Simulation summary

According to HSE, an O self-interstitial (O_{i}) in Al0.25Si0.125O0.625 glass (averaged over sites) (remark: this method failed its lab check; a learned potential made the glass; HSE06 spreads holes too much in silica) has an effective on-site correlation energy U at charge 0 of 1.36 eV and an effective on-site correlation energy U at charge -1 of -0.47 eV.

According to HSE, an O-site vacancy (V_{O}) in Al0.4286N0.1429O0.4286 glass (averaged over sites) (remark: this method failed its lab check in oxides; a learned potential made the glass) has an effective on-site correlation energy U at charge +1 of -0.89 eV, an effective on-site correlation energy U at charge 0 of 2.18 eV and an effective on-site correlation energy U at charge -1 of -0.14 eV.

At the HSE level, interstitial B (B_{i}) in Zr0.1818Al0.1818O0.6364 glass (averaged over sites) (remark: this method failed its lab check; a learned potential made the glass; only 2 of 6 sites gave a value) shows an effective on-site correlation energy U at charge +2 of -0.62 eV.

At the HSE level, interstitial H (H_{i}) in Al0.5N0.5 glass (averaged over sites) (remark: this method failed its lab check in oxides; a learned potential made the glass; only 1 of 6 sites gave a value) shows an effective on-site correlation energy U at charge 0 of -0.78 eV.

According to HSE, Fe incorporated on the Ta site (Fe_{Ta}) in Ta0.2857O0.7143 glass (averaged over sites) (remark: this method failed its lab check; a learned potential made the glass) has an effective on-site correlation energy U at charge -2 of 2.27 eV.

According to HSE, Ag incorporated on the Hf site (Ag_{Hf}) in Hf0.1667Si0.1667O0.6667 glass (averaged over sites) (remark: this method failed its lab check; a learned potential made the glass) has an effective on-site correlation energy U at charge -2 of 0.20 eV.

At the HSE level, F incorporated on the O site (F_{O}) in Al0.25Hf0.125O0.625 glass (averaged over sites) (remark: this method failed its lab check; a learned potential made the glass; only 1 of 6 sites gave a value) shows an effective on-site correlation energy U at charge 0 of 0.34 eV.